Ga3Sb3Sc10 [P-62m] was studied in GGA-PBEsol, where its unit cell volume equals 339.5 Å³ and its number of atoms in the cell equals 16.
Within PET-OMat-S (machine-learned potential), LaAuZnSb2 [P3m1] is found to have a unit cell volume of 142.5 Å³ and a number of atoms in the cell of 5.
Cl2Cs [C2/m] was studied in PET-OMAD-S (machine-learned potential), where its unit cell volume (12 atoms) equals 441.3 Å³.
Within r²SCAN, Ti3BeO [Cmcm] is found to have a unit cell volume of 247.6 Å³, a number of atoms in the cell of 20 and a volume per atom of 12.38 Å³.
Within GGA-PBEsol, HgZnS2 [P3m1] is found to have a unit cell volume of 88.52 Å³ and a number of formula units Z of 1.
Within r²SCAN, Ag2Na2SeTe [P-6m2] is found to have a unit cell volume of 145.1 Å³ and a number of formula units Z of 1.
Within r²SCAN, Bi8F6Ti [P4212] is found to have a unit cell volume (30 atoms) of 845.4 Å³.
Within MACE-MPA-0 (machine-learned potential), CdNi4Y [F-43m] is found to have a unit cell volume of 351.0 Å³ and a number of formula units Z of 4.
Within GGA-PBE, tetragonal perovskite BaO3Ti is found to have a unit cell volume (Z = 1) of 67.21 Å³.
Within HSE, Al11NO15 [P1] is found to have a unit cell volume of 247.1 Å³ and a number of formula units Z of 1.
Al3Pd2Sr [P6/mmm] was studied in r²SCAN, where its unit cell volume (Z = 1) equals 112.9 Å³ and its volume per atom equals 18.82 Å³.
Within rigid-ion Morse (force field), ilmenite-type ZnGeO3 [R-3] is found to have a unit cell volume (hexagonal axes) of 291.8 Å³, a number of formula units Z of 6 and a volume per atom of 9.726 Å³.
TaAg [P4/nmm] was studied in PET-OMat-S (machine-learned potential), where its unit cell volume (Z = 2) equals 72.16 Å³.
Within HSEsol, AsTaY [I4/mmm] is found to have a unit cell volume (12 atoms) of 237.5 Å³ and a volume per atom of 19.79 Å³.
Within r2SCAN+rVV10, LuPt [Pm-3m] is found to have a unit cell volume of 38.90 Å³, a number of formula units Z of 1 and a volume per atom of 19.45 Å³.
Within r²SCAN, As3In6P2Sb [P31m] is found to have a unit cell volume of 342.2 Å³, a number of atoms in the cell of 12 and a volume per atom of 28.52 Å³.
Within r²SCAN, AuS2Ta14 [R-3] is found to have a unit cell volume (hexagonal axes) of 880.8 Å³ and a number of atoms in the cell of 51.
LaCoO3 [R-3c] was studied in r2SCAN+U, where its unit cell volume (hexagonal axes) equals 334.8 Å³ and its number of formula units Z equals 6.
Within GGA-PBEsol, BaMnAsBi [I4/mmm] is found to have a unit cell volume (16 atoms) of 435.8 Å³.
Within r²SCAN, NbSe4Tl3 [I-43m] is found to have a unit cell volume (Z = 2) of 503.7 Å³ and a volume per atom of 31.48 Å³.
Co3MoTi4 [P4/mmm] was studied in r²SCAN, where its unit cell volume equals 108.8 Å³ and its number of atoms in the cell equals 8.
kyawthuite (BiO4Sb) was studied in PET-OMat-S (machine-learned potential), where its unit cell volume equals 331.4 Å³ and its number of atoms in the cell equals 24.
RbLiZnTe2 [I-4m2] was studied in DFT-LDA, where its unit cell volume (Z = 2) equals 268.8 Å³.
Within GGA-PBEsol, ClFO6Sc2Se2 [Pm] is found to have a unit cell volume (12 atoms) of 198.8 Å³ and a volume per atom of 16.57 Å³.